Calculated properties

r2SCAN+rVV10 gives BiRbH₂F₈ (No. 2) a unit cell volume (12 atoms) of 175.3 Å³. optB88-vdW predicts that AuPt (No. 221) has a unit cell volume of 33.78 Å³, a number of formula units Z of 1 and a volume per atom of 16.89 Å³.